Task: estimate the HSE result for LaSb5O12 (R-3m).
Answer: calculated band gap 4.70 eV

Q: What does r2SCAN+rVV10 give for RbTlSnSe3 (C2/m)?
A: The calculated band gap is 1.64 eV.

Q: What does r²SCAN give for Mg3PdGa (Pm)?
A: The calculated band gap is 0.00 eV.

Q: What does M05-2X give for orthorhombic MoF6 (+1.5% uniaxial strain along [001], other dimensions held)?
A: The calculated band gap is 9.65 eV.